First-principles data

r2SCAN+rVV10 gives WB₂ (0001) [P6₃/mmc] with a TiB₂ (0001) [P6/mmm] overlayer a work of separation of 8.44 J/m², a shortest distance across of 2.36 Å and a contact potential of 1.36 eV.

r2SCAN+rVV10 predicts that monoclinic Ba₆S₅F in C2/m, monoclinic has a mean Bader charge (Ba) of 1.40 e, a mean Bader charge (S) of -1.50 e and a mean Bader charge (F) of -0.90 e.

r2SCAN predicts that the (001) surface of Hf3GeSi5 in F222 has a surface energy of 1.9 J/m².

r2SCAN gives orthorhombic Zn₂VN₃ in Cmc2₁, orthorhombic a shear modulus of 67 GPa and a Young's modulus of 178 GPa.